Calculations on RbKAuAs in Ama2 with r2SCAN+D4 (remark: doubtful) yield a hole effective mass (harmonic mean over directions) of 1.792 m_e. Calculations on PtCs$_2$Cl$_2$Br$_2$ in Pmm2, no. 25 with TPSS (remark: doubtful) yield a hole effective mass (harmonic mean over directions) of 5.002 m_e. With HSE06+D3, we obtain for C$_5$H$_8$S$_3$ in C2/c, no. 15 (remark: doubtful) a hole effective mass (harmonic mean over directions) of 3.393 m_e. Calculations on H3Se2 in P1 (at 2 GPa) with rev-vdW-DF2 (remark: doubtful) yield a hole effective mass (harmonic mean over directions) of 0.866 m_e. Calculations on Mg2ZrTiO6 in R3 with DFT-PBEsol (remark: doubtful) yield a hole effective mass (harmonic mean over directions) of 2.062 m_e. Calculations on TiIn$_2$F$_6$ in P$\bar{3}$m1, no. 164 with DFT-r2SCAN yield a hole effective mass (harmonic mean over directions) of 1.857 m_e. With vdW-DF2, we obtain for PdLa$_2$O$_2$ in I4/mmm, no. 139 a hole effective mass (harmonic mean over directions) of 0.291 m_e. Calculations on Hg$_2$CdSe$_3$ in Cmc2$_1$, no. 36 with DFT-HSE06 yield a hole effective mass (harmonic mean over directions) of 0.138 m_e. With DFT-r2SCAN, we obtain for Bi$_2$CaSrO$_6$ in R3, no. 146 a hole effective mass (harmonic mean over directions) of 2.506 m_e, an ω$_{max}$(Γ) of the simulation cell of 611.8 cm⁻¹ and a ΔE$_{mix}$ vs. R3 CaBiO$_3$ and R3 SrBiO$_3$ of -20.57 meV per atom. With N12, we obtain for CdCaCs$_2$Sb$_2$ in P$\bar{4}$m2, no. 115 a hole effective mass (harmonic mean over directions) of 0.605 m_e, a shear modulus (VRH average) of 9.95 GPa, a modulus of elasticity (Hill average) of 24.64 GPa, an elastic stiffness coefficient c$_{11}$ of 38.17 GPa and an elastic stiffness coefficient c$_{12}$ of 7.86 GPa. With DFT-PBEsol, we obtain for HgN4H8Cl2 in C2/m a hole effective mass (harmonic mean over directions) of 1.751 m_e and a median energy of optical transitions of 8.812 eV. Calculations on scheelite WSrO$_4$ (+1.5% shear deformation between [001] and [100]) with DFT-r2SCAN yield a hole effective mass (harmonic mean over directions) of 2.514 m_e, an E(ε) − E(0) of 0.364 meV per atom and a σ$_{shear}$ of 0.523 GPa.